{"formula": "orthorhombic BaCuSb₂", "sg": "Cmcm, no. 63", "case": "121Sb Mössbauer spectrum", "xc": "r2SCAN+rVV10", "mean isomer shift against InSb [mm/s]": -0.66}